Simulation summary

Calculations on orthorhombic Cu$_{3}$AsS$_{4}$ ((100) plane strained biaxially by +1%) with DFT (r2SCAN) yield a maximum first-shell bond length around sulfur of 2.308 Å and a strain along the (100) plane normal of -0.781 %.